{"formula": "SnZn₂Se₄", "sg": "#121", "xc": "r²SCAN+rVV10", "isochoric heat capacity (50 K) [J/(mol K)]": 63.7, "isochoric heat capacity (100 K) [J/(mol K)]": 119.0, "isochoric heat capacity (200 K) [J/(mol K)]": 156.8, "isochoric heat capacity (298 K) [J/(mol K)]": 165.9, "isochoric heat capacity (600 K) [J/(mol K)]": 172.2, "isochoric heat capacity (1000 K) [J/(mol K)]": 173.6}
{"formula": "LaFrF₄", "sg": "#62", "xc": "r²SCAN", "isochoric heat capacity (50 K) [J/(mol K)]": 41.4, "isochoric heat capacity (100 K) [J/(mol K)]": 85.8, "isochoric heat capacity (200 K) [J/(mol K)]": 125.4, "isochoric heat capacity (298 K) [J/(mol K)]": 137.4, "isochoric heat capacity (600 K) [J/(mol K)]": 146.4, "isochoric heat capacity (1000 K) [J/(mol K)]": 148.8}
{"formula": "Ba₂Sc₂B₄O₁₁", "sg": "#15", "xc": "r²SCAN", "isochoric heat capacity (50 K) [J/(mol K)]": 59, "isochoric heat capacity (100 K) [J/(mol K)]": 139, "isochoric heat capacity (200 K) [J/(mol K)]": 245, "isochoric heat capacity (298 K) [J/(mol K)]": 308, "isochoric heat capacity (600 K) [J/(mol K)]": 403, "isochoric heat capacity (1000 K) [J/(mol K)]": 445}
{"formula": "MnBa₃Sb₂O₆", "sg": "#164", "xc": "r²SCAN+U", "isochoric heat capacity (50 K) [J/(mol K)]": 78, "isochoric heat capacity (100 K) [J/(mol K)]": 161, "isochoric heat capacity (200 K) [J/(mol K)]": 236, "isochoric heat capacity (298 K) [J/(mol K)]": 265, "isochoric heat capacity (600 K) [J/(mol K)]": 289, "isochoric heat capacity (1000 K) [J/(mol K)]": 295}